Computed values

CrAmO6 [C2] | r2SCAN+rVV10 | elastic constant (C46): -2.3 GPa
tetragonal BaGe₂As₂ [P4₂mc] | r2SCAN with spin–orbit coupling (remark: The undoped crystal's own electrons and holes change the coefficient by 10 μV/K or more up to 10¹⁸ per cm³ at 600 K and up to 10¹⁹ at 900 K, and the second set's often at heavier doping and lower temperature too. Those values hang on the gap, and on giving electrons and holes the same relaxation time. r2SCAN usually makes a gap too narrow. HSE06 gives these bands a gap of 0.69 eV) | undoped Seebeck coefficient (a, 300 K): -111 μV/K | undoped Seebeck coefficient (a, 600 K): -89 μV/K | undoped Seebeck coefficient (a, 900 K): -74 μV/K | undoped Seebeck coefficient (c, 300 K): 154 μV/K | undoped Seebeck coefficient (c, 600 K): 117 μV/K | undoped Seebeck coefficient (c, 900 K): 112 μV/K